DFT results

r2SCAN+U gives PdCrF6 (I4/m) a volume of the unit cell (16 atoms) of 223.7 Å³. LDA predicts that Cd2BeS2Te (I-4m2) has a volume of the unit cell of 271.0 Å³ and a number of atoms in the cell of 12.